When CuCaO2 [P2_1/m] (at 2 GPa) is calculated with r2SCAN, the average volume per atom is 12 Å^3/atom.